r2SCAN+rVV10 run on orthorhombic C5H6N2O2 (#72) finished: conduction-band effective mass = 6.30 m_0
vdW-DF-C09 run on tetragonal Ni8MoV (#83), +1.6% strain along [100], no Poisson relaxation finished: calculated VBM–CBM gap = 0.00 eV
DFT-PBEsol run on hexagonal Cu3Zr (#194) finished: cell volume per atom = 14.2 Å^3/atom
HSE06+SOC run on orthorhombic Ni2BaP4 finished: number density of carriers of each sign without doping at room temperature = 1.8e+21 cm⁻³, number density of carriers of each sign without doping at 600 K = 1.9e+21 cm⁻³, number density of carriers of each sign without doping at 900 K = 1.9e+21 cm⁻³